r²SCAN gives PtAu2Sn2Ge2 (C2/m) a plasma frequency of 5.83 eV, a rms Fermi velocity of 9.07 ×10⁵ m/s, a resistivity times mean free path of 14.0 ×10⁻¹⁶ Ω m², a lowest plasma frequency of 4.69 eV, a highest plasma frequency of 7.04 eV and a resistivity times mean free path along best axis of 10.4 ×10⁻¹⁶ Ω m².

HSE predicts that SnGaIr₂La (P4/nmm) has a calculated band gap of 0.0 eV.

r²SCAN predicts that Cu₂BiRbF₈ (I422) has an energy above hull of 30 meV/atom, a cohesive energy of 3.78 eV/atom, a density of 5.31 g/cm³ and a formation energy with spin-orbit coupling of -2.239 eV/atom.

r²SCAN gives strontium tellurite (P2₁/c) (temperature: 300) a lattice thermal conductivity along c at 300 K by the Boltzmann equation in r2SCAN of 1.99 W/(m K).

r²SCAN gives Al₅La₃O₁₂ garnet (gap: HSE06, wavelength: 589, thickness: 500) a calculated Kane energy of the transition across the least direct gap of 0.00 eV.

r²SCAN predicts that Ga₈Au₃Mg₃ (Immm) has an interband ε2 (0.5 eV) of 59, an interband ε2 (0.75 eV) of 43, an interband ε2 (1 eV) of 52, an interband ε2 (1.25 eV) of 65, an interband ε2 (1.5 eV) of 55 and an interband ε2 (2 eV) of 35.

HSEsol gives TiPo3O8 (Ia-3) (remark: without LO-TO splitting) a highest zone-center phonon frequency of 799 cm-1.

r2SCAN + SOC gives (NH4)2Cd3(SO4)3(OH)2·2H2O (Cmc21) a valence spin splitting of 0.00 meV and a conduction spin splitting of 0.00 meV.